| formula | space group | system | functional | remark | result |
|---|---|---|---|---|---|
| Fe7Pd4Ga | P-3m1 | double counting: fixed, bands: pbesol, kelvin: 600 | PBEsol+DMFT at 600 K with a fixed double counting, paramagnetic | - | band gap of the paramagnetic state from DMFT 0.0 eV; maximum persistent local magnetic moment along one axis in the paramagnetic state (DMFT) 2.73 μB; largest single-axis instantaneous local moment from dynamical mean-field theory 2.87 μB |
| monoclinic Ba2V(BO3)2 | C2/m | - | r²SCAN+U | without LO-TO splitting | highest phonon wavenumber at q = 0 (without LO–TO splitting) 1218 cm⁻¹ |
| Ag3SI | R3 | - | r2SCAN meta-GGA | - | ion-clamped dielectric constant 7.36; ionic permittivity 6.92; index of refraction 2.71; birefringence Δn 0.008; sub-gap reflectivity R 0.213; αe 19.2 Å³ per formula unit |
| orthorhombic intermetallic Sc2HfIr | Cmcm | - | r2SCAN meta-GGA | - | V/N 21.0 Å3/atom |
| orthorhombic AgZnPS4 | Pna2_1 | F atom occupying a S lattice site (F(S)), 4a site at (0.17, 0.95, 0.85) | r²SCAN with HSE06 band edges | - | photoluminescence linewidth at 300 K for recombination of a conduction-band electron with the defect in charge state 0 0.53 eV |
| quartz-type boron arsenate | P3_121 | n-type carriers | r²SCAN + SOC | - | thermopower at 900 K for a doping level of 1e+18 cm⁻³ -576 μV/K; thermopower at 900 K for a doping level of 1e+19 cm⁻³ -379 μV/K; thermopower at 900 K for a doping level of 1e+20 cm⁻³ -191 μV/K |
| rhombohedral SnGeTe2 | R-3m | - | HSE06 + SOC | - | intrinsic S at T = 300 K (DOS scattering model) 232 μV/K; intrinsic S at T = 600 K (DOS scattering model) 114 μV/K; intrinsic S at T = 900 K (DOS scattering model) 79 μV/K |
| YBiO2S | P21/m | - | r²SCAN shifted to the HSE06 gap + SOC | - | long-wavelength refractive index 2.46; ion-clamped dielectric constant 6.08; index of refraction at 589 nm 2.63; long-wavelength birefringence 0.150; optical birefringence at 589 nm 0.190; Vd 11 |
| monoclinic CeInCl4 (cerium indium chloride) | C2/c | - | r²SCAN+U | - | calculated energy gap 2.13 eV |
| rhombohedral intermetallic Ba2Ni2In | R-3m | P = 4 GPa | DFT (PBEsol) | - | dilatation ΔV/V -15.71 % |
| rhombohedral TlAgSr2I6 (thallium silver strontium iodide) | R3 | - | r²SCAN+rVV10 | - | energy above the hull (EAH) 62 meV/atom; atomisation energy per atom 3.13 eV/atom; volumetric mass density 4.91 g/cm³; formation energy per atom including spin-orbit coupling -1.282 eV/atom |
| monoclinic AgCuZrTe3 (silver copper zirconium telluride) | C2/m | (100) slab, top layer Cu, then Te, from the bulk band edges | HSE06 hybrid DFT | - | CBM depth below vacuum 4.28 eV |
| orthorhombic lithium permanganate | Cmcm | - | r2SCAN meta-GGA | - | Li root mean square displacement (1D RMSD) at 298 K 0.142 angstrom; Mn root mean square displacement (1D RMSD) at 298 K 0.098 angstrom; O root mean square displacement (1D RMSD) at 298 K 0.127 angstrom |
| triclinic C16H16O5S | P-1 | Cl atom occupying an O lattice site (Cl(O)), 2i Wyckoff site with reduced coordinates (0.1, 0.23, 0.45) | HSE06 hybrid DFT | further charges may be stable | (1+/0) thermodynamic transition level above the valence band edge 1.13 eV; (1+/0) thermodynamic transition level below the conduction band edge 2.68 eV |
| CaCd3O4 | Imm2 | - | r2SCAN meta-GGA | - | magnetization M 0.00 μB per atom |
| rhombohedral Ba3CaPdO6 (barium calcium palladium oxide) | R-3c | p-type conduction | HSE06 + SOC | - | maximum power factor divided by relaxation time at 300 K 5.8 ×10¹⁰ W/(m K² s); maximum power factor divided by relaxation time at 600 K 9.8 ×10¹⁰ W/(m K² s); maximum power factor divided by relaxation time at 900 K 12 ×10¹⁰ W/(m K² s) |